Simulation summary

crystal & space group & case & functional & result \\
\hline
orthorhombic LaBO$_3$ & - & temperature: 300, grain: 20 & DFT (r2SCAN) & κ$_L$ along the highest-κ direction at 300 K (r2SCAN, BTE) 4.35 W/m-K; κ$_L$ (avg., isotopically pure, 300 K, r2SCAN-BTE) 4.55 W/m-K; τ$_{4ph}$⁻¹/τ$_{tot}$⁻¹ for heat-carrying modes (r2SCAN-BTE, T = 300 K) 6 %; phonon mean free path at which the normalized cumulative κ$_L$ reaches 0.5 (BTE with r2SCAN, T = 300 K) 17.0 nm \\
AuInS$_2$ & R-3m & temperature: 300 & DFT (r2SCAN) & κ$_L$ along the highest-κ direction at 300 K (r2SCAN, BTE) 16.38 W/m-K; lattice thermal conductivity along the least conductive direction at 300 K (r2SCAN) 7.02 W/m-K; maximum-to-minimum directional phonon thermal conductivity ratio at 300 K from the r²SCAN functional 2.3; κ$_L$ (avg., isotopically pure, 300 K, r2SCAN-BTE) 10.18 W/m-K; mean relative phonon linewidth at 300 K (BTE, r2SCAN) 1.6 %; fraction of the phonon thermal conductivity carried by interband tunneling at 300 K (r2SCAN BTE) 1 % \\
CaPtO3 & Cmcm & temperature: 300 & DFT (r2SCAN) & κ$_L$ along the highest-κ direction at 300 K (r2SCAN, BTE) 45.79 W/m-K; smallest eigenvalue of the κ$_L$ tensor at 300 K (r2SCAN-BTE) 12.12 W/m-K; κ$_L$,max/κ$_L$,min at 300 K (r2SCAN, BTE) 3.78; κ$_L$ (avg., isotopically pure, 300 K, r2SCAN-BTE) 26.98 W/m-K; mean relative phonon linewidth at 300 K (BTE, r2SCAN) 0.7 %; fraction of the phonon thermal conductivity carried by interband tunneling at 300 K (r2SCAN BTE) 1 % \\
HoPS$_4$ & I4$_1$/acd & temperature: 300 & r2SCAN+rVV10 & κ$_L$ along the highest-κ direction at 300 K (r2SCAN, BTE) 1.76 W/m-K; κ$_L$ (avg., isotopically pure, 300 K, r2SCAN-BTE) 1.61 W/m-K; τ$_{4ph}$⁻¹/τ$_{tot}$⁻¹ for heat-carrying modes (r2SCAN-BTE, T = 300 K) 7 %; phonon mean free path at which the normalized cumulative κ$_L$ reaches 0.5 (BTE with r2SCAN, T = 300 K) 59.2 nm \\